Simulation summary

a-InGaZnO4, thallium-on-gallium substitution (Tl(Ga)) by HSE06 (remark: this method missed its lab check; a learned potential made the glass; often inside a band) → std. dev. over sites, vertical level vs. VBM, -1 → -2 0.13 eV
Pb2Cd3S3Se2 (R3m) by HSE06 → volumetric mass density 5.452 g cm⁻³, average nearest-neighbor distance 2.669 angstrom, unit-cell parameter a 4.304 angstrom, c-axis length 57.28 angstrom, mean bond length between the Pb site and its 4 nearest neighbours 2.866 angstrom
Ir₂RhV (No. 40), 193Ir Mössbauer spectroscopy by r²SCAN → average isomer shift relative to Ir metal 0.89 mm/s
CoP4O12 (P-1) by r2SCAN+U → density of states effective mass for electrons 6.2 m₀, conduction-band effective DOS at 300 K 3.8e+20 cm^-3, gap to the next-higher conduction band in the same spin channel 0.00 eV, opposite-spin CB edge relative to the overall CB minimum 0.39 eV, hole effective mass m_h* 4.1 m₀, valence band DOS mass 4.4 m₀
Nb₂Si₂O₁₂S (No. 9) by r²SCAN → elastic modulus c46 -11.5 GPa
NbSe₂ contact to monolayer InSe by r2SCAN+rVV10 → unrelaxed work of separation W_sep 0.249 J/m^2, sheet-to-surface distance 3.38 angstrom, WF of the contact 5.801 eV, ΔE_vac on adding the sheet -0.207 eV
SrSn(PO4)2 (C2/c), at 300 K by r²SCAN → κ_L 2.9 W/m·K, lattice thermal conductivity without isotope scattering 2.9 W/m·K, lattice thermal conductivity κ_L for 100 nm grains 2.2 W/m·K, lattice thermal diffusivity 1.4 mm²/s, isochoric heat capacity Cv 2.06 MJ/(m³ K), specific-heat-weighted anharmonic phonon linewidth in percent of frequency 2.3
MgSc2C (R-3m), on the lattice of MgSc2O by GGA-PBEsol → lowest q = 0 optical phonon frequency ν_opt (minus sign if imaginary) 115.3 cm-1, ρ_ab (phonon-limited, 300 K) 21.76 μΩ cm, ρ_c (phonon-limited, 300 K) 173.7 μΩ cm, EPC constant λ 0.412, electron MFP at 300 K 5.749 nm
RhBi2 (P-1), holes by r2SCAN+SOC (remark: The undoped crystal's own electrons and holes change the coefficient by 10 μV/K or more up to 10²¹ per cm³ at 300 K, up to 10²¹ at 600 K and up to 10²¹ at 900 K, and the second set's often at heavier doping and lower temperature too. Those values hang on the overlap, and on giving electrons and holes the same relaxation time. HSE06 gives these bands no gap) → Seebeck coefficient α for a doping density of 1e+18/cm³ at 300 K 4 μV/K, Seebeck coefficient α for a doping density of 1e+19/cm³ at 300 K 5 μV/K, Seebeck coefficient α for a doping density of 1e+20/cm³ at 300 K 8 μV/K, Seebeck coefficient α for a doping density of 1e+21/cm³ at 300 K 21 μV/K
SnLa₂Ca (No. 123) by r²SCAN → energy width ΔE of the hyperbolic window 0.00 eV, ⟨ε_2^inter⟩ (800–2500 nm) 28
AlInAg₂O₄ (No. 164), at 600 kelvin by r²SCAN → frequency ω at which the normalized cumulative κ_L reaches 50% 95 cm-1, frequency ω at which the normalized cumulative κ_L reaches 90% 242 cm-1
Sn₂Ir₂SeS (No. 7), -2.4% biaxial strain parallel to (010) by HSE06 → computed band gap 1.11 eV
MnRh3Ga2 (P-3m1) by r²SCAN → compression modulus 202 GPa
alpha-quartz silica, (As_Si + C_O) complex by HSE06 (remark: As_Si–C_O(+1) can rearrange into a lower defect; As_Si–C_O can rearrange into a lower defect) → M_tot (q = +1) 0 μ_B
GaIn₆Mg₂ (No. 12) by r²SCAN → mean atomic volume 23.7 A^3/atom
grumiplucite (Bi2HgS4) (C2/m) by HSE06+SOC → undoped thermopower S at 900 K with relaxation time inversely proportional to the DOS -655 μV/K